Compound; Symmetry; Theory; Plasma frequency [eV]; Rms Fermi velocity [×10⁵ m/s]; Resistivity times mean free path [×10⁻¹⁶ Ω m²]; Lowest plasma frequency [eV]; Highest plasma frequency [eV]; Resistivity times mean free path along best axis [×10⁻¹⁶ Ω m²]
Sc2Nb3Ge3; Amm2, no. 38; r2SCAN; 2.01; 2.55; 36.2; 1.40; 2.73; 23.0
Ti3Mn5B2; P4/mbm; r2SCAN; 2.84; 2.94; 21.2; 1.53; 4.42; 10.1